Computed values

- orthorhombic PdCuAuIn (#47): SevenNet-0 (machine-learned potential) unit cell volume 66.22 Å³, number of formula units Z 1, volume per atom 16.55 Å³
- orthorhombic WNbCN (#51): OFR2 cell volume V 83.66 Å³, number of atoms in the cell 8
- rhombohedral Ti₃V₃MoNi (#148): r2SCAN meta-GGA unit-cell volume (hexagonal axes, Z = 6) 692.4 Å³, volume per atom 14.42 Å³
- trigonal Hf₅TaSiC₃ (#156): r2SCAN meta-GGA cell volume (Z = 1) 159.1 Å³
- orthorhombic Sc₂WBiO₈ (#65): MACE-MPA-0 (machine-learned potential) volume of the unit cell (Z = 2) 314.7 Å³
- cubic Eu (#229): r2SCAN0 volume of the unit cell (2 atoms) 98.18 Å³
- triclinic SrAg₂ZrCl₈ (#2): r2SCAN+rVV10 volume of the unit cell (12 atoms) 312.8 Å³, volume per atom 26.07 Å³
- rhombohedral Li₂MgC₂O₆ (#166): HSE06 hybrid DFT cell volume (hexagonal axes) 333.0 Å³, number of formula units Z 3
- tetragonal SbPS (#129): HSE06+D3(BJ) cell volume V (Z = 2) 111.6 Å³
- tetragonal ordered K₀.₅Na₀.₅Bi (#123): r2SCAN+rVV10 volume of the unit cell (4 atoms) 123.1 Å³, volume per atom 30.78 Å³
- cubic CoAl₃O₆ (#206): r2SCAN meta-GGA conventional cell volume (Z = 8) 700.8 Å³
- Ba4CaTeO8 (Cmmm): r2SCAN+rVV10 unit-cell volume 469.6 Å³, number of formula units Z 2